compound, symmetry, functional, result
FeSe2, P-3m1, r2SCAN+rVV10, unit-cell volume (Z = 1) 58.41 Å³
Cu3Au-type Nb₃Si, -, DFT-PBE, cell volume 67.31 Å³; number of atoms in the cell 4
MoWSi₄, "P4/mmm, no. 123", DFT-PBEsol, unit cell volume (6 atoms) 80.17 Å³
NbTl₂RbSe₄, "I-42m, no. 121", DFT (LDA), unit cell volume 468.9 Å³; number of atoms in the cell 16
SnCd₄Te₅, "R-3m, no. 166", DFT (LDA), unit-cell volume (hexagonal axes) 818.9 Å³; number of formula units Z 3
Al7N4P3, R3m, DFT-PBEsol, volume of the unit cell (hexagonal axes) 594.0 Å³; number of formula units Z 3; volume per atom 14.14 Å³
Fe8Co2Si, C2/m, r2SCAN+rVV10, conventional cell volume (22 atoms) 249.7 Å³
BaBiF5, P21/c, r2SCAN+rVV10, conventional cell volume (Z = 4) 445.2 Å³
PbSi5C6, P31m, DFT-r2SCAN, unit cell volume 136.6 Å³; number of atoms in the cell 12
ZrTa2Hf3, P4/mmm, SevenNet-0 (machine-learned potential), unit-cell volume (6 atoms) 126.1 Å³
Cu₂Ba₂NaO₅, "Immm, no. 71", r2SCAN+U, unit cell volume 304.4 Å³; number of formula units Z 2
BaBi2O6, Fddd, DFT-r2SCAN, unit cell volume (Z = 8) 1250 Å³